Calculated properties

formula & space group & functional & result \\
\hline
L21 Co$_{2}$MnSn & - & r2SCAN+D4 & volume of the unit cell (16 atoms) 208.8 Å³; volume per atom 13.05 Å³ \\
Ba$_{2}$AgMg$_{4}$Al$_{3}$ & P$\bar{4}$m2, no. 115 & LDA & unit cell volume (Z = 1) 257.8 Å³ \\
ScGaAl2N4 & C2/m & HSE06 & cell volume V 149.0 Å³; number of formula units Z 2 \\
Ba$_{3}$Bi$_{2}$ & P$\bar{3}$m1, no. 164 & MACE-MPA-0 (machine-learned potential) & unit-cell volume 240.5 Å³; number of formula units Z 1 \\
Tl$_{2}$Ge$_{2}$Se$_{5}$ & C2/c, no. 15 & HSEsol & unit cell volume (Z = 8) 2078 Å³ \\
Ga$_{3}$AlP$_{3}$N & Pmm2, no. 25 & WC & volume of the conventional unit cell 141.7 Å³; number of atoms in the cell 8; volume per atom 17.71 Å³ \\
FeAg & P4/mmm, no. 123 & MACE-MPA-0 (machine-learned potential) & cell volume 30.11 Å³; number of formula units Z 1 \\
MgAl$_{2}$Se$_{2}$S$_{2}$ & R$\bar{3}$m, no. 166 & HSE06+D3 & cell volume V (hexagonal axes) 451.3 Å³; number of atoms in the cell 21 \\
Cs2NaMnF6 & C2/m & r2SCAN+U & unit cell volume 688.4 Å³; number of formula units Z 4; volume per atom 17.21 Å³ \\
CsI$_{2}$ & C2/m, no. 12 & LDA & unit cell volume 580.0 Å³; number of formula units Z 4 \\
VNbCN & C2/m, no. 12 & r2SCAN & unit-cell volume (Z = 4) 161.1 Å³ \\
Os2P2NCl & Pc & LDA & cell volume V (Z = 2) 163.7 Å³ \\
MgLaAl$_{2}$ & P4/mmm, no. 123 & MACE-MPA-0 (machine-learned potential) & cell volume 94.18 Å³; number of formula units Z 1; volume per atom 23.55 Å³ \\
In2Al3As5 & R3m & PET-OMAD-S (machine-learned potential) & cell volume (hexagonal axes) 748.4 Å³; number of formula units Z 3; volume per atom 24.95 Å³ \\
Mg$_{2}$Y$_{3}$Sc & P4/mmm, no. 123 & r2SCAN & unit-cell volume 169.6 Å³; number of atoms in the cell 6 \\
In$_{5}$Ga$_{2}$N$_{7}$ & I$\bar{4}$m2, no. 119 & PBEsol & volume of the conventional unit cell (28 atoms) 398.2 Å³; volume per atom 14.22 Å³ \\